First-principles data

crystal & symmetry & functional & result \\
\hline
Hf$_2$NbFe & No. 123 & r²SCAN & absorptive part of the interband relative permittivity at 0.5 eV 57; absorptive part of the interband relative permittivity at 0.75 eV 53; absorptive part of the interband relative permittivity at 1 eV 45; absorptive part of the interband relative permittivity at 1.25 eV 42; absorptive part of the interband relative permittivity at 1.5 eV 31; absorptive part of the interband relative permittivity at 2 eV 19 \\
CaIn$_2$Sb & No. 123 & r2SCAN+rVV10 & absorptive part of the interband relative permittivity at 0.5 eV 84; absorptive part of the interband relative permittivity at 0.75 eV 83; absorptive part of the interband relative permittivity at 1 eV 54; absorptive part of the interband relative permittivity at 1.25 eV 30; absorptive part of the interband relative permittivity at 1.5 eV 25; absorptive part of the interband relative permittivity at 2 eV 18 \\
YPdCuSn$_2$ & No. 119 & r²SCAN & absorptive part of the interband relative permittivity at 3 eV 12; absorptive part of the interband relative permittivity at 5 eV 8.3 \\
YMg2Pd9 & R-3m & r²SCAN & absorptive part of the interband relative permittivity at 3 eV 11; absorptive part of the interband relative permittivity at 5 eV 5.4 \\
Pd$_2$Pt$_5$Zn$_2$ & No. 12 & r²SCAN & absorptive part of the interband relative permittivity at 3 eV 12; absorptive part of the interband relative permittivity at 5 eV 5.2 \\
Hf$_{10}$Ga$_6$C & No. 162 & r²SCAN & absorptive part of the interband relative permittivity at 0.5 eV 45; absorptive part of the interband relative permittivity at 0.75 eV 43; absorptive part of the interband relative permittivity at 1 eV 33; absorptive part of the interband relative permittivity at 1.25 eV 23; absorptive part of the interband relative permittivity at 1.5 eV 22; absorptive part of the interband relative permittivity at 2 eV 18 \\
Mg6SnBi2 & Immm & r2SCAN+rVV10 & absorptive part of the interband relative permittivity at 0.5 eV 14; absorptive part of the interband relative permittivity at 0.75 eV 4.3; absorptive part of the interband relative permittivity at 1 eV 4.4; absorptive part of the interband relative permittivity at 1.25 eV 5.5; absorptive part of the interband relative permittivity at 1.5 eV 6.3; absorptive part of the interband relative permittivity at 2 eV 12 \\
HfZrSb & No. 139 & r²SCAN & absorptive part of the interband relative permittivity at 0.5 eV 47; absorptive part of the interband relative permittivity at 0.75 eV 32; absorptive part of the interband relative permittivity at 1 eV 28; absorptive part of the interband relative permittivity at 1.25 eV 26; absorptive part of the interband relative permittivity at 1.5 eV 24; absorptive part of the interband relative permittivity at 2 eV 16 \\
W$_4$Mo$_3$ & No. 12 & r²SCAN & absorptive part of the interband relative permittivity at 3 eV 24; absorptive part of the interband relative permittivity at 5 eV 26 \\
Sr$_2$AlGe$_2$ & No. 12 & r²SCAN & absorptive part of the interband relative permittivity at 3 eV 13; absorptive part of the interband relative permittivity at 5 eV 6.2 \\
Y$_3$Pt$_2$Ga$_4$ & No. 12 & r²SCAN & absorptive part of the interband relative permittivity at 3 eV 11; absorptive part of the interband relative permittivity at 5 eV 8.5 \\
TiFe$_2$B$_4$ & No. 71 & r²SCAN & absorptive part of the interband relative permittivity at 0.5 eV 51; absorptive part of the interband relative permittivity at 0.75 eV 45; absorptive part of the interband relative permittivity at 1 eV 36; absorptive part of the interband relative permittivity at 1.25 eV 25; absorptive part of the interband relative permittivity at 1.5 eV 21; absorptive part of the interband relative permittivity at 2 eV 21 \\
Sr$_3$Ag$_4$Ga$_2$ & No. 12 & r²SCAN & absorptive part of the interband relative permittivity at 0.5 eV 76; absorptive part of the interband relative permittivity at 0.75 eV 61; absorptive part of the interband relative permittivity at 1 eV 36; absorptive part of the interband relative permittivity at 1.25 eV 25; absorptive part of the interband relative permittivity at 1.5 eV 19; absorptive part of the interband relative permittivity at 2 eV 13 \\
Ti2Ru3Al & P4/mmm & r²SCAN & absorptive part of the interband relative permittivity at 3 eV 29; absorptive part of the interband relative permittivity at 5 eV 13 \\
Y$_3$RhPt$_2$In$_3$ & No. 189 & r²SCAN & absorptive part of the interband relative permittivity at 0.5 eV 53; absorptive part of the interband relative permittivity at 0.75 eV 37; absorptive part of the interband relative permittivity at 1 eV 27; absorptive part of the interband relative permittivity at 1.25 eV 22; absorptive part of the interband relative permittivity at 1.5 eV 14; absorptive part of the interband relative permittivity at 2 eV 15 \\
YAg$_5$Zn$_2$ & No. 71 & r²SCAN & absorptive part of the interband relative permittivity at 0.5 eV 74; absorptive part of the interband relative permittivity at 0.75 eV 62; absorptive part of the interband relative permittivity at 1 eV 44; absorptive part of the interband relative permittivity at 1.25 eV 35; absorptive part of the interband relative permittivity at 1.5 eV 19; absorptive part of the interband relative permittivity at 2 eV 8.8 \\
Mn$_2$BiTe & No. 187 & r²SCAN & absorptive part of the interband relative permittivity at 3 eV 17; absorptive part of the interband relative permittivity at 5 eV 6.1 \\
Pd$_5$Bi$_3$ & No. 63 & r²SCAN & absorptive part of the interband relative permittivity at 0.5 eV 98; absorptive part of the interband relative permittivity at 0.75 eV 74; absorptive part of the interband relative permittivity at 1 eV 51; absorptive part of the interband relative permittivity at 1.25 eV 35; absorptive part of the interband relative permittivity at 1.5 eV 29; absorptive part of the interband relative permittivity at 2 eV 20 \\
Au$_2$BiSb$_2$ & No. 166 & r2SCAN+rVV10 & absorptive part of the interband relative permittivity at 3 eV 13; absorptive part of the interband relative permittivity at 5 eV 5.5 \\
CaFe$_2$Ga$_2$C & No. 123 & r²SCAN & absorptive part of the interband relative permittivity at 0.5 eV 59; absorptive part of the interband relative permittivity at 0.75 eV 40; absorptive part of the interband relative permittivity at 1 eV 36; absorptive part of the interband relative permittivity at 1.25 eV 22; absorptive part of the interband relative permittivity at 1.5 eV 16; absorptive part of the interband relative permittivity at 2 eV 14 \\
Hf$_3$Si & No. 139 & r²SCAN & absorptive part of the interband relative permittivity at 3 eV 18; absorptive part of the interband relative permittivity at 5 eV 9.7 \\
HfIr$_2$ & No. 12 & r²SCAN & absorptive part of the interband relative permittivity at 0.5 eV 53; absorptive part of the interband relative permittivity at 0.75 eV 43; absorptive part of the interband relative permittivity at 1 eV 32; absorptive part of the interband relative permittivity at 1.25 eV 28; absorptive part of the interband relative permittivity at 1.5 eV 26; absorptive part of the interband relative permittivity at 2 eV 22 \\
ThOs$_2$Ge$_2$ & No. 139 & r²SCAN & absorptive part of the interband relative permittivity at 3 eV 14; absorptive part of the interband relative permittivity at 5 eV 12 \\
Y$_6$SbAs$_3$Se$_2$ & No. 12 & r2SCAN+rVV10 & absorptive part of the interband relative permittivity at 0.5 eV 3.2; absorptive part of the interband relative permittivity at 0.75 eV 1.1; absorptive part of the interband relative permittivity at 1 eV 0.91; absorptive part of the interband relative permittivity at 1.25 eV 1.7; absorptive part of the interband relative permittivity at 1.5 eV 2.2; absorptive part of the interband relative permittivity at 2 eV 4.3 \\
Ti4GaC2P & P-6m2 & r²SCAN & absorptive part of the interband relative permittivity at 3 eV 14; absorptive part of the interband relative permittivity at 5 eV 12 \\
Ti3IrN & Pm-3m & r²SCAN & absorptive part of the interband relative permittivity at 3 eV 21; absorptive part of the interband relative permittivity at 5 eV 10 \\
HgInBr & No. 129 & r2SCAN+rVV10 & absorptive part of the interband relative permittivity at 3 eV 11; absorptive part of the interband relative permittivity at 5 eV 7.3 \\
La2Ni3PtSb4 & P-4m2 & r²SCAN & absorptive part of the interband relative permittivity at 0.5 eV 54; absorptive part of the interband relative permittivity at 0.75 eV 43; absorptive part of the interband relative permittivity at 1 eV 27; absorptive part of the interband relative permittivity at 1.25 eV 20; absorptive part of the interband relative permittivity at 1.5 eV 19; absorptive part of the interband relative permittivity at 2 eV 16 \\
KHPo & No. 6 & r2SCAN+rVV10 & absorptive part of the interband relative permittivity at 0.5 eV 0.00; absorptive part of the interband relative permittivity at 0.75 eV 0.01; absorptive part of the interband relative permittivity at 1 eV 0.11; absorptive part of the interband relative permittivity at 1.25 eV 0.13; absorptive part of the interband relative permittivity at 1.5 eV 0.10; absorptive part of the interband relative permittivity at 2 eV 0.05 \\
MgTiPd & No. 129 & r²SCAN & absorptive part of the interband relative permittivity at 3 eV 10; absorptive part of the interband relative permittivity at 5 eV 6.2 \\
In$_3$SbS$_2$ & No. 31 & r2SCAN+rVV10 & absorptive part of the interband relative permittivity at 0.5 eV 22; absorptive part of the interband relative permittivity at 0.75 eV 17; absorptive part of the interband relative permittivity at 1 eV 13; absorptive part of the interband relative permittivity at 1.25 eV 11; absorptive part of the interband relative permittivity at 1.5 eV 14; absorptive part of the interband relative permittivity at 2 eV 12 \\
Mg$_2$Co$_3$Si & No. 194 & r²SCAN & absorptive part of the interband relative permittivity at 0.5 eV 58; absorptive part of the interband relative permittivity at 0.75 eV 51; absorptive part of the interband relative permittivity at 1 eV 53; absorptive part of the interband relative permittivity at 1.25 eV 39; absorptive part of the interband relative permittivity at 1.5 eV 34; absorptive part of the interband relative permittivity at 2 eV 21 \\